Simulation summary

DFT (PBEsol) gives Sc2PdAg (Fm-3m) a volume of the conventional unit cell of 293.4 Å³ and a number of atoms in the cell of 16.